{"compound": "SrAuAs", "space_group": "P6̄m2", "method": "r²SCAN+D4", "DOS within ~0.2 eV of E_F [states/eV per atom]": 0.057}
{"compound": "InZr₅S₈", "space_group": "C2/m", "method": "r2SCAN", "bulk modulus B_0 [GPa]": 56}
{"compound": "Cr₂TiS₄", "space_group": "Cm", "method": "r2SCAN", "Bader partial charge averaged over Cr sites [e]": 1.31, "Bader partial charge averaged over Ti sites [e]": 1.71, "Bader partial charge averaged over S sites [e]": -1.08}
{"compound": "Ti₅Co(113) surface", "space_group": "Cmcm", "system": "spin polarisation off", "method": "r2SCAN", "surface energy γ [J m⁻²]": 2.09}
{"compound": "IrBiTe", "space_group": "P2₁3", "method": "PBEsol", "Hill shear modulus [GPa]": 71.01, "modulus of elasticity (Hill average) [GPa]": 179.3, "second-order elastic constant C11 [GPa]": 243.7, "second-order elastic constant C12 [GPa]": 66.79, "second-order elastic constant C44 [GPa]": 61.29}
{"compound": "Mg2Al3GaGe2N8", "space_group": "Cm", "method": "r2SCAN", "photon energy at which the absorption coefficient reaches 10 μm⁻¹ [eV]": 4.251, "reflectance (589 nm) [%]": 15.28, "refractive index n (λ = 589 nm)": 2.282, "imaginary part of the refractive index at 589 nm": 0.050, "refractive index n (λ = 193 nm)": 2.830, "imaginary part of the refractive index at 193 nm": 0.850}
{"compound": "Ti₂Ni", "space_group": "I4/mcm", "method": "r2SCAN", "formation energy [eV atom⁻¹]": -0.27, "expt.": "Ti2Ni (cubic, Fd-3m): formation enthalpy -80.8 kJ/mol (298 K)"}
{"compound": "CaAlSiH", "space_group": "P3m1", "method": "r2SCAN", "ordinary refractive index": 3.572, "refractive index for light polarized along the c axis": 3.288}